Computed values

* NbNi2 (I4/mmm), (001) surface, 7.8 Å film: HSEsol theoretical band gap Eg 0.00 eV
* nickelous nitrate (No. 148): r²SCAN+U elastic stiffness constant C15 0.1 GPa
* HfNi4Zn (F-43m): r²SCAN main component Vzz of the EFG tensor at Hf 0.00 ×10²¹ V/m², main component Vzz of the EFG tensor at Ni -4.36 ×10²¹ V/m², asymmetry parameter η of the Ni EFG tensor 0.00, magnitude of the Ni quadrupole coupling constant 17.1 MHz, highest nuclear quadrupole resonance frequency of nickel 8.54 MHz, main component Vzz of the EFG tensor at Zn 0.00 ×10²¹ V/m²
* Fe-Co-Ni compound FeCo₁₅Ni₄ (No. 123): MEAM (force field) second-order elastic constant C44 116.9 GPa, isotropic Poisson ratio (VRH) 0.304, polycrystalline longitudinal sound velocity 6.177 km s⁻¹, transverse elastic wave velocity in the polycrystal 3.275 km s⁻¹, Debye temperature (elastic) 488.9 K